Calculated properties

HSE06 with spin–orbit coupling gives hole transport in Ag2Ga2TeSe3 [C2, #5] a (PF/τ)_max (300 K) of 6.9 ×10¹⁰ W/(m K² s), a (PF/τ)_max (600 K) of 21 ×10¹⁰ W/(m K² s) and a (PF/τ)_max (900 K) of 33 ×10¹⁰ W/(m K² s). PET-MAD-S 1.6 (machine-learned potential) gives Cu4Sn2BiSb [P-6m2, #187] (2 + 2 superlattice) a ΔE_f of 0.04 eV per atom. LDA gives MoSe2 [C2/m, #12] a mean atomic volume of 19.6 Å³ per atom. r2SCAN predicts that ordered Sr0.5Ca0.5O [I41/amd, #141] has a dimensionless Fröhlich coupling strength for electrons of 2.70, a conduction-band polaron binding energy of 167 meV, an effective mass of the electron polaron of 1.0 m0, a hole Fröhlich parameter α_h of 4.83, a hole polaron binding energy of 310 meV and a m_pol (holes) of 8.8 m0. r²SCAN with spin–orbit coupling predicts that WO3 [Pbcm, #57] has an undoped Seebeck coefficient at 900 K in the density-of-states scattering model of -1020 μV/K. r2SCAN gives ScAl2F9 [P-3m1, #164] a bulk/shear modulus ratio of 1.90, a speed of longitudinal sound waves of 8.50 km s⁻¹, a transverse speed of sound of 4.73 km s⁻¹, a Debye-averaged speed of sound of 5.27 km s⁻¹, a Θ_D of 666 K and a glass limit of κ_lat of 1.8 W/mK. r2SCAN gives amorphous C58Si42 at 2.582 g/cm³ (remark: a learned potential made the glass) a dielectric constant κ (static) of 12.142. WC gives RbMgNaTe2 [I-4m2, #119] an electron band mass of 0.20 m0. r2SCAN gives Sr2Y2CP2 [R-3m, #166] a ΔE_f of -0.85 eV per atom. LAK predicts that Sn2Ge2RuP4 [P1, #1] has a harmonic average of the effective mass of holes over crystal directions of 1.228 m0. r²SCAN+U predicts that Ba2ScWO6 [C2/m, #12] has a VB1–VB2 splitting in the spin channel of the VBM of 0.02 eV. r2SCAN predicts that Co3NiAl6 [Amm2, #38] has a magnetic moment per atom of 0.29 μB per atom. r2SCAN predicts that Sc3Pd [Pnma] has an ε″ (interband, 0.5 eV) of 42, an ε″ (interband, 0.75 eV) of 30, an ε″ (interband, 1 eV) of 29, an ε″ (interband, 1.25 eV) of 27, an ε″ (interband, 1.5 eV) of 25 and an ε″ (interband, 2 eV) of 19. r²SCAN shifted to the HSE06 gap predicts that La3MnAlS7 [P63, #173] has a real part of the refractive index at 589 nm with the electric field perpendicular to c of 2.59 and a refractive index for 589 nm light polarised parallel to the c-axis of 2.58. r2SCAN predicts that GdTiGe [I4/mmm] has a Gd 5d PDOS per atom integrated over occupied states of 2.2, a centroid of the occupied Gd 5d PDOS (E_F = 0) of -1.82 eV, a Gd 4f PDOS per atom integrated over occupied states of 7.0, a centroid of the occupied Gd 4f PDOS (E_F = 0) of -5.13 eV, a Ti 3d PDOS per atom integrated over occupied states of 2.8 and a centroid of the occupied Ti 3d PDOS (E_F = 0) of -1.44 eV. r²SCAN with spin–orbit coupling gives electrons in PbZrO3 [Pbam] a S (600 K, doping 1e+18 cm⁻³) of -493 μV/K, a S (600 K, doping 1e+19 cm⁻³) of -299 μV/K, a S (600 K, doping 1e+20 cm⁻³) of -139 μV/K and a S (600 K, doping 1e+21 cm⁻³) of -45 μV/K. r2SCAN gives LiNi2P2 [I4/mmm, #139] a superconducting gap Δ of 0.033 meV, a London magnetic penetration depth of 51 nm, a superconducting coherence length of 2100 nm, a γ (with electron-phonon mass enhancement) of 7.8 mJ/(K² mol of formula units), a sum of the spin-up and spin-down DOS at the Fermi energy of 0.48 per eV per atom and a Drude plasma frequency of 4.5 eV. r2SCAN gives ZrRu6Al5 [Immm, #71] a mean atomic volume of 14.0 Å³ per atom. HSE06 gives GaAlN2 [P3m1] a calculated minimum direct band gap of 4.25 eV. r²SCAN+rVV10 predicts that C7H6N4S [P-1, #2] has a C 2p PDOS per atom integrated over occupied states of 2.7, a VBM-referenced center of mass of the occupied C 2p partial DOS of -5.28 eV, a H 1s PDOS per atom integrated over occupied states of 0.6, a VBM-referenced center of mass of the occupied H 1s partial DOS of -4.98 eV, a N 2p PDOS per atom integrated over occupied states of 3.3 and a VBM-referenced center of mass of the occupied N 2p partial DOS of -4.08 eV. HSE06 predicts that CsNaMoO4·2H2O [P212121, #19] has a calculated band gap E_g of 6.22 eV. HSE06 gives cubic K2Sn2O3 a calculated minimum direct band gap of 1.79 eV. r2SCAN predicts that Y3ZnIn2 [P4/mmm] has an energy width ΔE of the hyperbolic window of 0.00 eV and an average interband ε₂ between 800 and 2500 nm of 26. HSEsol predicts that a sheet of BiSbSe3 [Pmn21] (1 layer) has an electron band mass of 0.15 m0.